r²SCAN+rVV10 predicts that ZnBe2Te3 (space group P3_1) has a formation energy of -0.47 eV/atom.
HSE06 gives RbSbO3 (space group R-3) a calculated least direct gap of 4.71 eV.